Computed values

r²SCAN and r²SCAN+rVV10 gives WMoS4 (Amm2) a largest linear electro-optic coefficient of 0.39 pm/V, a maximum electro-optic figure of merit n³r of 19.9 pm/V and a largest n³r divided by the dielectric constant along the field of 1.48 pm/V.

r²SCAN predicts that Sr2Pd3CuGe4 (strontium palladium copper germanide) (P-4m2) has a color coordinate L* of 85, a CIE a* of -4, a b* value of 20 and a CIELAB chroma of 20.